Q: What does r2SCAN+D3(BJ) give for AlPS₃ (C2/m)?
A: The mean distance from S to its 2 nearest neighbours is 2.253 Å.